First-principles data

compound & symmetry & theory & result \\
\hline
Y$_2$Ni$_4$Ga$_3$Ge & P$\bar{4}$m2, tetragonal & r²SCAN & net magnetization 0.1 μ_B/atom \\
Cd$_3$SeS$_2$ & Fdd2, orthorhombic & r²SCAN & ion-clamped dielectric constant 5.83 \\